{"compound": "Ti₅W₄Al", "space_group": "P4/mmm", "method": "EAM (force field)", "unit cell volume (10 atoms) [Å³]": 168.5, "volume per atom [Å³]": 16.85}
{"compound": "rhombohedral boron carbide", "method": "r²SCAN+D3", "unit cell volume (hexagonal axes, Z = 9) [Å³]": 328.9, "volume per atom [Å³]": 7.310}
{"compound": "ZrVF₆", "space_group": "P4/mmm", "method": "r²SCAN+U", "unit cell volume (Z = 1) [Å³]": 136.9}
{"compound": "CaMn₃Ni₄O₁₂", "space_group": "Im3̄", "method": "PBE+U", "unit cell volume [Å³]": 400.0, "number of atoms in the cell": 40}
{"compound": "V3Mn6Al2Ga", "space_group": "Immm", "method": "DFT (PBEsol)", "remark": "doubtful", "unit cell volume (24 atoms) [Å³]": 283.4}
{"compound": "Ti₆Ga₂N", "space_group": "Fm3̄m", "method": "DFT (PBEsol)", "unit cell volume [Å³]": 521.0, "number of atoms in the cell": 36}
{"compound": "antifluorite lithium telluride", "method": "DFT (PBE)", "unit cell volume (Z = 4) [Å³]": 276.9}
{"compound": "Au₈Ga₂Sb", "space_group": "C2/m", "method": "DFT-LDA", "unit cell volume (22 atoms) [Å³]": 382.1, "volume per atom [Å³]": 17.37}
{"compound": "Hf₃CN₂", "space_group": "I4/mmm", "method": "DFT (PBE)", "unit cell volume [Å³]": 144.5, "number of atoms in the cell": 12}
{"compound": "C40 chromium disilicide", "method": "PBE0", "unit cell volume (9 atoms) [Å³]": 102.7}
{"compound": "Ba2SrS3", "space_group": "P-3m1", "method": "r2SCAN meta-GGA", "unit cell volume (Z = 1) [Å³]": 187.4}
{"compound": "YSc₂Zr", "space_group": "C2/m", "method": "r2SCAN meta-GGA", "unit cell volume [Å³]": 426.2, "number of formula units Z": 4, "volume per atom [Å³]": 26.64}